First-principles data

According to PBEsol, a neutral vacant Se site (site 2 of 5) in CdZn5SSe5 [Cm] (36-atom simulation cell, with respect to the elemental phases) has a defect formation enthalpy ΔH_f of 2.84 eV.
At the r2SCAN level, a neutral vacant La site in La2Zn7Ga [P-4m2] (30-atom simulation cell, with respect to the elemental phases) shows a defect formation enthalpy ΔH_f of 3.96 eV.
At the MS-PBEl level, a neutral Mo vacancy in TiNbMo2 [Fm-3m] (32-atom cell, from the pure elements) (remark: doubtful: it includes the strain energy of another functional's geometry) shows a defect formation enthalpy ΔH_f of 2.52 eV.
At the r2SCAN+rVV10 level, a neutral vacant Cs site in Cs2KMoF6 [Fm-3m] (30-atom simulation cell, with respect to the elemental phases) (remark: doubtful: it includes the strain energy of another functional's geometry) shows a defect formation enthalpy ΔH_f of 3.27 eV.